First-principles data

Calculations on Ta2MoGa (space group P4/mmm) with r²SCAN yield a DOS at EF with SOC of 0.63 per eV per atom. Calculations on Nd on Ca's site in Ba2CaF6 (space group Immm) with HSE06 (remark: 4f levels left out) yield a trap level Et − Ev (+/0) of 7.85 eV and a donor ionization energy (+/0) of 0.81 eV. Calculations on Cs2CaThTe4 (space group P2/m) with r2SCAN+rVV10 yield an electron effective mass mn* (density of states) of 0.87 m0, a conduction-band effective DOS at 300 K of 2e+19 per cm³, an energy separation to the next conduction band of 0.88 eV, a mh* of 1.0 m0, a DOS effective mass m*_DOS (holes) of 1.3 m0 and a valence-band effective DOS at 300 K of 3.9e+19 per cm³. With HSE06 + spin-orbit coupling, we obtain for conduction electrons in Cu2InAlTe4 (space group I-4) a peak thermoelectric power factor per relaxation time at 300 K of 6.9 ×10¹⁰ W/(m K² s), a peak thermoelectric power factor per relaxation time at 600 K of 21 ×10¹⁰ W/(m K² s) and a peak thermoelectric power factor per relaxation time at 900 K of 37 ×10¹⁰ W/(m K² s). Calculations on a hydrogen interstitial defect (H_i) in 4H-SnS2 (in the growth that favours it most) with r2SCAN+rVV10 with HSE06 band edges (remark: further charges may be stable) yield a ΔHf (EF = E_VBM + Eg/2) of 0.55 eV. With r²SCAN, we obtain for Mg4NiCu2 (space group R-3m) a shortest Mg–Cu distance of 2.57 Å and a shortest Mg–Ni distance of 2.68 Å. With dielectric-dependent PBE0, we obtain for a 4H-SiC channel with an a-GaScO3 dielectric (remark: a learned potential made the glass) a calculated insulator bandgap Eg of 5.43 eV. With r2SCAN+rVV10, we obtain for KNa2AcI6 (space group R3) an EFG Vzz (K) of 0.49 ×10²¹ V/m², a ηQ(K) of 0.00, an abs(CQ) for K of 0.710 MHz, a highest K NQR frequency of 0.355 MHz, an EFG Vzz (Ac) of 2.25 ×10²¹ V/m² and a ηQ(Ac) of 0.00. Calculations on Cd4ZnHgS6 (space group P1) with B3LYP yield a calculated smallest valence-to-conduction band gap at the same k-point of 2.194 eV. Calculations on Y3Ni3Ge (space group C2/m) with r²SCAN yield a worst-axis resistivity scaling figure of merit ρ0 × λ of 40.1 ×10⁻¹⁶ Ω m². Calculations on ScP3O9 (space group Cc) with r²SCAN yield an E_hull of 8 meV atom⁻¹, a cohesive energy of 5.74 eV per atom and a ρ_calc of 2.70 g/cc. As measured, ScP3O9 (I-43d) has a density of 2.53 g/cm³ (calculated from X-ray cell). Calculations on amorphous (ZnO)0.769(SnO2)0.205(In2O3)0.026 with r2SCAN+rVV10 (remark: a learned potential made the glass) yield a harmonic phonon specific heat at 100 K of 0.209 J/g·K, a harmonic phonon specific heat at 150 K of 0.299 J/g·K, a harmonic phonon specific heat at 200 K of 0.366 J/g·K, a harmonic phonon specific heat at 250 K of 0.415 J/g·K, a harmonic phonon specific heat at 300 K of 0.450 J/g·K and a harmonic phonon specific heat at 400 K of 0.492 J/g·K. With RPBE, we obtain for Ag2WO4 (space group Pnn2) (remark: the highest polar mode's) a Γ-point TO mode frequency of 844 cm⁻¹. With r²SCAN, we obtain for Ba2PdAl2 (space group R-3m) a worst-axis resistivity scaling figure of merit ρ0 × λ of 50.4 ×10⁻¹⁶ Ω m². With r²SCAN, we obtain for HoMoB4 (space group Pbam) (at 300 K) a lattice thermal conductivity along the a axis of 31 W/m·K, a lattice thermal conductivity κl in the b direction of 28 W/m·K and a c-axis phonon thermal conductivity kph of 36 W/m·K. Calculations on C36H22F10 (space group P-1) with HSE06 yield a calculated band gap of 2.00 eV. With M06-SX, we obtain for CsAsS3 (space group Immm) a calculated smallest valence-to-conduction band gap at the same k-point of 2.995 eV. With r2SCAN + spin-orbit coupling, we obtain for conduction electrons in Cu2CdSnSe2S2 (space group C2) (remark: The undoped crystal's own electrons and holes change the coefficient by 10 μV/K or more up to 10¹⁸ per cm³ at 600 K and up to 10¹⁹ at 900 K, and the second set's often at heavier doping and lower temperature too. Those values hang on the gap, and on giving electrons and holes the same relaxation time. r2SCAN usually makes a gap too narrow. HSE06 gives these bands a gap of 0.83 eV) a peak thermoelectric power factor per relaxation time at 300 K of 0.72 ×10¹⁰ W/(m K² s), a peak thermoelectric power factor per relaxation time at 600 K of 3.3 ×10¹⁰ W/(m K² s) and a peak thermoelectric power factor per relaxation time at 900 K of 8.9 ×10¹⁰ W/(m K² s). Calculations on a dilute Ag solute in Hf3Al3N (space group Fd-3m) with r²SCAN (remark: it replaces Al) yield a solution energy at the solubility limit of -0.46 eV and a change in volume on solute incorporation of 1.2 Å³ per solute atom. Calculations on W2IrCo (space group P4/mmm) with GGA-PBEsol yield an average volume per atom of 13.8 Å3/atom. With HSE06 + spin-orbit coupling, we obtain for positive charge carriers (holes) in Mg6Bi2PN (space group Fm-3m) a peak thermoelectric power factor per relaxation time at 300 K of 6.9 ×10¹⁰ W/(m K² s), a peak thermoelectric power factor per relaxation time at 600 K of 24 ×10¹⁰ W/(m K² s) and a peak thermoelectric power factor per relaxation time at 900 K of 41 ×10¹⁰ W/(m K² s). With r²SCAN, we obtain for CsCu3MnSe4 (space group P21/m) an EFG Vzz (Cs) of 2.50 ×10²¹ V/m², a ηQ(Cs) of 0.26, an abs(CQ) for Cs of 0.208 MHz, a highest Cs NQR frequency of 0.044 MHz, an EFG Vzz (Mn) of -2.20 ×10²¹ V/m² and a ηQ(Mn) of 0.17. With r²SCAN, we obtain for BaCu3 (space group Pmmn) a NN Cu–Cu separation of 2.46 Å and a shortest Ba–Cu distance of 3.07 Å. Calculations on Dy2Cu(SO4)2(TeO3)2 (space group P-1) with HSE06 (remark: 4f moments left out) yield a size of the largest magnetic moment inside any copper atomic sphere of 0.76 Bohr magnetons. With r²SCAN, we obtain for La4AgAuN (space group Cmcm) an EFG Vzz (Ag) of 15.3 ×10²¹ V/m², a ηQ(Ag) of 0.02, an EFG Vzz (N) of 1.92 ×10²¹ V/m², a ηQ(N) of 0.02, an abs(CQ) for N of 0.950 MHz and a highest N NQR frequency of 0.716 MHz. Calculations on a substitutional lead impurity at the bismuth site (Pb_Bi) in BiInTe2 (space group R3m) (in the growth that favours it most) with r2SCAN+rVV10 with HSE06 band edges (remark: The perfect crystal gains by a distortion that a defect or a carrier set off in another calculation, so it is probably unstable at 0 K, and these numbers are for the undistorted form) yield a formation energy (charge 0, Fermi level at VBM) of -0.08 eV and a formation energy (charge -1, Fermi level at VBM) of -0.08 eV. Calculations on Nb3Rh4Pd (space group Pmma) with r²SCAN yield a per-atom electron population of the occupied Nb(4d) states of 4.1, an occupied Nb 4d band center relative to the Fermi level of -2.63 eV, a per-atom electron population of the occupied Rh(4d) states of 8.2, an occupied Rh 4d band center relative to the Fermi level of -2.89 eV, a per-atom electron population of the occupied Pd(4d) states of 9.1 and an occupied Pd 4d band center relative to the Fermi level of -3.67 eV. Calculations on a substitutional magnesium impurity at the niobium site (Mg_Nb) in 2H-NbSe2 (1 in 8) with r²SCAN yield a density of electronic states g(E) within roughly 0.4 eV on either side of the Fermi level of 0.572 states/eV per atom. With r2SCAN+rVV10, we obtain for Pd2N2F3 (space group C2/m) an E_hull of 158 meV atom⁻¹, a cohesive energy of 3.79 eV per atom and a ρ_calc of 4.68 g/cc. Calculations on MnAu6Zn5 (space group P2/m) with r²SCAN yield a worst-axis resistivity scaling figure of merit ρ0 × λ of 13.7 ×10⁻¹⁶ Ω m². With r2SCAN+rVV10, we obtain for cubic ZrO2(111)/tetragonal NiF2(100) a work of separation (WoS) of 1.49 J m⁻², a minimum distance across the interface d_min of 1.94 Å and an interfacial dipole energy of -1.08 eV. With r²SCAN, we obtain for ScZrPd (space group P4mm) a Sc 3d partial density of states at the Fermi level per eV per Sc atom of 0.72, a Zr 4d partial density of states at the Fermi level per eV per Zr atom of 0.78 and a Pd 4d partial density of states at the Fermi level per eV per Pd atom of 0.20.